At the DFT-r2SCAN level, magnesium beryllium arsenide (MgBe2As2) (P-3m1, trigonal) shows a pressure derivative of the band gap of -13.3 meV/GPa, a calculated change in band gap per unit volumetric strain of 1.08 eV, a calculated volume deformation potential of the minimum direct band gap of -3.16 eV and a bulk modulus (K) of 81.8 GPa.
According to r2SCAN+rVV10, C14H12Br2N2Pb (C2/c, monoclinic) has a pressure derivative of the band gap of -53.2 meV/GPa, a calculated change in band gap per unit volumetric strain of 0.70 eV, a calculated volume deformation potential of the minimum direct band gap of 0.68 eV and a bulk modulus (K) of 13.1 GPa.